First-principles data

Compound, Space group, Functional, Total magnetic moment [μB per formula unit]
Ba3In2O5Cl2, I4/mmm, r2SCAN+rVV10, 0.00